{"formula": "CaCo2Sb2O8", "sg": "Cmce, No. 64", "case": "double counting: following, bands: pbesol, kelvin: 600, wavelength: 633", "xc": "PBEsol+DMFT at 600 K with no U on the anions", "gap of the paramagnet in DMFT's optics [eV]": 0.6, "reflectance at 633 nm by DMFT [%]": 17, "absorption coefficient at 633 nm by DMFT [per μm]": 3.3, "photon energy at which an insulator's absorption reaches 5 per μm by DMFT [eV]": 2.2, "solar absorptance of a 200 nm film by DMFT [%]": 41}